Simulation summary

compound, symmetry, case, functional, remark, result
Hf2Mo2C3, #12, -, r2SCAN meta-GGA, -, states at the Fermi level 0.39 per eV per atom
Ca3(BO3)As, #194, electron transport, r²SCAN + spin-orbit coupling, -, highest power factor over relaxation time (300 K) 17 ×10¹⁰ W/(m K² s); highest power factor over relaxation time (600 K) 47 ×10¹⁰ W/(m K² s); highest power factor over relaxation time (900 K) 66 ×10¹⁰ W/(m K² s)
Y3O4Br, #63, "C_O defect, Wyckoff site 8f, x = 0, y = 0.27, z = 0.09", r²SCAN with HSE06 band edges, further charges may be stable, zero phonon line (hole capture at charge 0) 3.24 eV; relaxation energy (hole capture at charge 0) 1.94 eV; mean phonon energy (hole capture at charge 0) 27 meV; lower bound on the Huang Rhys factor (hole capture at charge 0) 71.7; classical barrier to nonradiative capture (hole capture at charge 0) 0.22 eV; emission peak if radiative (hole capture at charge 0) 1.30 eV
Ba2CuF6(001), #64, "terminated by half a plane of F, with F beneath", r2SCAN meta-GGA, -, moment within spheres of topmost atoms (Cu) 0.75 μB
La3Sn, #221, -, r2SCAN meta-GGA, -, site moments (La) 0.18 μB
BrF3, #36, -, r²SCAN+rVV10, -, nearest neighbours (Br–F) 1.76 Å
TlSbSeS, P-1, -, HSE06 hybrid DFT, -, theoretical band gap 1.2 eV
K2S2, P63/mmc, -, r²SCAN+rVV10, -, field gradient Vzz (S) 28.4 ×10²¹ V/m²; field gradient's asymmetry (S) 0.00; quadrupole coupling size (S) 47.7 MHz; highest NQR line (S) 23.9 MHz
BaTe(100)/Ta3N5(001), -, -, r²SCAN+rVV10, -, work of separation 1.30 J/m²; shortest distance across 2.59 Å; interface dipole 0.0339 eV
La2Rh2Sn, #15, -, r2SCAN meta-GGA, -, bulk modulus 92 GPa
Ba3In4O9, #155, "V_O defect, crystallographic site 9d, x/a = 0.46, y/b = 0, z/c = 0", r²SCAN with HSE06 band edges, "further charges may be stable; The perfect crystal gains by a distortion that a defect or a carrier set off in another calculation, so it is probably unstable at 0 K, and these numbers are for the undistorted form", zero phonon line (hole capture at charge +1) 2.65 eV; relaxation energy (hole capture at charge +1) 0.90 eV; mean phonon energy (hole capture at charge +1) 40 meV; lower bound on the Huang Rhys factor (hole capture at charge +1) 22.1; classical barrier to nonradiative capture (hole capture at charge +1) 0.86 eV; emission peak if radiative (hole capture at charge +1) 1.76 eV
ErAgTe2, P-421m, -, r²SCAN+rVV10 and r²SCAN, -, electron Frohlich coupling 0.748; electron polaron binding 13 meV; electron polaron mass 0.39 m_e; hole Frohlich coupling 0.786; hole polaron binding 14 meV; hole polaron mass 0.46 m_e